[GAM] Ac2NOCl (space group P3m1), neutral N_i, 30-atom host supercell: total magnetic moment per cell = 1 μ_B, maximum site-projected spin moment = 0.295 μ_B
[r2SCAN+rVV10] Ba3Au4Sb4 (space group C2/m): CIE L* = 74, CIELAB a* (+ red, − green) = 1, b* (CIELAB color) = 3, CIELAB chroma C* = 3